formula	Sommerfeld coefficient (measured) [mJ/(mol K²)]
CeRh2Pt3	148.8